tetragonal Mo1 Ti5 (P4/mmm)
functional: r²SCAN
states at the Fermi level per eV per atom of its element (Ti 3d): 1.29
states at the Fermi level per eV per atom of its element (Mo 4d): 1.26

Sr2NiCu3 (Fmmm)
functional: r²SCAN
states at the Fermi level per eV per atom of its element (Sr 4d): 0.36
states at the Fermi level per eV per atom of its element (Ni 3d): 0.66
states at the Fermi level per eV per atom of its element (Cu 3d): 0.095

LaSc2Zr (R3m)
functional: r²SCAN
states at the Fermi level per eV per atom of its element (La 5d): 1.05
states at the Fermi level per eV per atom of its element (La 4f): 0.14
states at the Fermi level per eV per atom of its element (Sc 3d): 0.81
states at the Fermi level per eV per atom of its element (Zr 4d): 1.07

orthorhombic B1 N1 Zr3 (Cmcm)
functional: r²SCAN
states at the Fermi level per eV per atom of its element (Zr 4d): 0.71
states at the Fermi level per eV per atom of its element (B 2p): 0.27
states at the Fermi level per eV per atom of its element (N 2p): 0.055

monoclinic Ac4 Au1 I5 (C2/m)
functional: r2SCAN+rVV10
states at the Fermi level per eV per atom of its element (Au 5d): 0.090
states at the Fermi level per eV per atom of its element (Ac 6d): 0.74
states at the Fermi level per eV per atom of its element (Ac 5f): 0.054
states at the Fermi level per eV per atom of its element (I 5p): 0.032

rhombohedral Mo1 S7 Se1 Ta3 (R3m)
functional: r2SCAN+rVV10
states at the Fermi level per eV per atom of its element (Ta 5d): 1.29
states at the Fermi level per eV per atom of its element (Mo 4d): 0.17
states at the Fermi level per eV per atom of its element (Se 4p): 0.015
states at the Fermi level per eV per atom of its element (S 3p): 0.17

SrNi4Zn8 (I4/mmm)
functional: r²SCAN
states at the Fermi level per eV per atom of its element (Sr 4d): 0.73
states at the Fermi level per eV per atom of its element (Ni 3d): 0.55
states at the Fermi level per eV per atom of its element (Zn 3d): 0.011

Y2Ni12P7 (P-6)
functional: r²SCAN
states at the Fermi level per eV per atom of its element (Y 4d): 0.42
states at the Fermi level per eV per atom of its element (Ni 3d): 0.54
states at the Fermi level per eV per atom of its element (P 3p): 0.28

hexagonal As2 Hf2 Ni1 (P6_3/mmc)
functional: r²SCAN
states at the Fermi level per eV per atom of its element (Hf 5d): 0.23
states at the Fermi level per eV per atom of its element (Ni 3d): 0.057
states at the Fermi level per eV per atom of its element (As 4s): 0.006
states at the Fermi level per eV per atom of its element (As 4p): 0.026

orthorhombic Ba6 Pt1 Sr3 (Cmcm)
functional: r²SCAN
states at the Fermi level per eV per atom of its element (Ba 5d): 0.76
states at the Fermi level per eV per atom of its element (Sr 4d): 0.66
states at the Fermi level per eV per atom of its element (Pt 5d): 0.043

orthorhombic Cu2 Ga1 Mg2 (Immm)
functional: r²SCAN
states at the Fermi level per eV per atom of its element (Cu 3d): 0.080
states at the Fermi level per eV per atom of its element (Ga 4s): 0.057
states at the Fermi level per eV per atom of its element (Ga 4p): 0.49

YSc3Ag2 (Pmc21)
functional: r²SCAN
states at the Fermi level per eV per atom of its element (Y 4d): 0.97
states at the Fermi level per eV per atom of its element (Sc 3d): 0.79
states at the Fermi level per eV per atom of its element (Ag 4d): 0.048